DFT results

1. BaCa3Ni (Pmn2_1): r²SCAN+rVV10 visible transmittance T_vis at a film thickness of 10 nm 45 %, spectral width of the hyperbolic regime 0.00 eV, avg. Im ε_inter for λ from 800 to 2500 nm 34
2. SrAg5Zn2 (Immm): r2SCAN meta-GGA visible transmittance T_vis at a film thickness of 10 nm 40 %, spectral width of the hyperbolic regime 0.00 eV, avg. Im ε_inter for λ from 800 to 2500 nm 42